Au₄Mn (space group #87) by PET-OMat-S (machine-learned potential) → conventional cell volume 172.9 Å³, number of formula units Z 2
LiAg3In2Cl6 (space group C2) by GGA-PBEsol → conventional cell volume (24 atoms) 567.6 Å³
B2 ScCu (space group Pm-3m) by GGA-PBE → conventional cell volume (Z = 1) 34.63 Å³
Ca₃SiO (space group #194) by HSE → conventional cell volume 419.8 Å³, number of formula units Z 4
α-zinc phosphide (space group #137) by GGA-PBE → conventional cell volume 753.6 Å³, number of atoms in the cell 40, volume per atom 18.84 Å³
Al₂Pt₄YMg (space group #166) by GGA-PBEsol → conventional cell volume (hexagonal axes, Z = 3) 399.9 Å³
GaInNAs (space group #25) by MACE-MPA-0 (machine-learned potential) (remark: doubtful: it relaxed to a cell whose proportions differ from the given one's by over 8%) → conventional cell volume (4 atoms) 75.99 Å³
PtNiTa (space group #12) by CHGNet 0.3.0 (machine-learned potential) → conventional cell volume 356.1 Å³, number of atoms in the cell 24
Zn₂AgAu₂Ba (space group #12) by r2SCAN+D3(BJ) → conventional cell volume (12 atoms) 258.9 Å³, volume per atom 21.58 Å³
ordered Ga₀.₅Al₀.₅N (space group #156) by PET-MAD-S 1.6 (machine-learned potential) → conventional cell volume (16 atoms) 174.4 Å³
MnTe₄ (space group #124) by GGA-PBEsol (remark: not the ground state) → conventional cell volume (Z = 2) 271.1 Å³, volume per atom 27.11 Å³
calcite-type gallium borate (space group #167) by GGA-PBEsol → conventional cell volume (hexagonal axes, Z = 6) 258.0 Å³, volume per atom 8.600 Å³
AgGe2Te3 (space group C2/c) by GGA-PBEsol → conventional cell volume 588.0 Å³, number of atoms in the cell 24, volume per atom 24.50 Å³
ZrAsSe (space group #129) by r2SCAN+rVV10 → conventional cell volume 117.9 Å³, number of atoms in the cell 6
Zn₃Hg₃Cd₂Te₈ (space group #156) by r²SCAN → conventional cell volume 524.6 Å³, number of formula units Z 1
hcp gold (space group #194) by r²SCAN → conventional cell volume (2 atoms) 35.27 Å³
Fe₃MnTa₂ (space group #194) by r²SCAN → conventional cell volume 162.1 Å³, number of atoms in the cell 12, volume per atom 13.51 Å³
PaRbF₆ (space group #67) by r2SCAN+rVV10 → conventional cell volume 558.7 Å³, number of atoms in the cell 32, volume per atom 17.46 Å³
In5P4As (space group I-4) by r²SCAN → conventional cell volume 525.5 Å³, number of atoms in the cell 20, volume per atom 26.28 Å³
Ni₇PdSi₈ (space group #6) by GFN1-xTB (tight binding) (remark: doubtful: it relaxed to a cell whose proportions differ from the given one's by over 8%) → conventional cell volume 227.4 Å³, number of atoms in the cell 16, volume per atom 14.21 Å³
NiCo₂Cu (space group #123) by GGA-PBEsol → conventional cell volume 42.57 Å³, number of atoms in the cell 4, volume per atom 10.64 Å³
Sn6S2SeTe3 (space group Pmmm) by PET-OMAD-S (machine-learned potential) → conventional cell volume 337.1 Å³, number of formula units Z 1
HfMoO5 (space group Pm) by r2SCAN+rVV10 → conventional cell volume 92.91 Å³, number of formula units Z 1, volume per atom 13.27 Å³
MgAgCl3 (space group R-3) by HSE → conventional cell volume (hexagonal axes) 681.9 Å³, number of formula units Z 6